Compound & Symmetry & Functional & Result \\
\hline
Cd$_3$Hg$_2$S$_5$ & I$\bar{4}$m2 & CHGNet 0.3.0+D3(BJ) (machine-learned potential) & unit-cell volume (20 atoms) 511.0 Å³ \\
IrWO5 & Amm2 & GGA-PBEsol & unit-cell volume 181.1 Å³; number of formula units Z 2 \\
Na4ZnU3N8 & R-3m & r²SCAN & unit-cell volume (hexagonal axes, Z = 3) 675.4 Å³ \\
L11 CuNi & - & MACE-MPA-0 (machine-learned potential) & unit-cell volume (hexagonal axes) 68.19 Å³; number of atoms in the cell 6 \\
InGa$_2$AlP$_4$ & P$\bar{4}$2m & GGA-PBEsol & unit-cell volume 171.4 Å³; number of atoms in the cell 8; volume per atom 21.43 Å³ \\
1T-GeI$_2$ & - & MS2 & unit-cell volume 112.0 Å³; number of atoms in the cell 3 \\
Ta$_3$TiV$_2$N$_6$ & P$\bar{6}$ & r²SCAN & unit-cell volume 125.3 Å³; number of atoms in the cell 12 \\
Ag$_3$Cu$_2$NiIn$_2$ & R3m & r²SCAN & unit-cell volume (hexagonal axes) 383.6 Å³; number of atoms in the cell 24; volume per atom 15.98 Å³ \\
PrBiTe$_2$Cl$_2$ & P4mm & PBE+D3(BJ) & unit-cell volume 164.0 Å³; number of formula units Z 1 \\
NiCu$_2$Si & I$\bar{4}$m2 & r²SCAN+rVV10 & unit-cell volume (8 atoms) 88.27 Å³ \\
FrCuO2 & Cmcm & r²SCAN & unit-cell volume 367.4 Å³; number of formula units Z 4 \\
Ti & Fm$\bar{3}$m & MEAM (force field) & unit-cell volume (4 atoms) 70.60 Å³ \\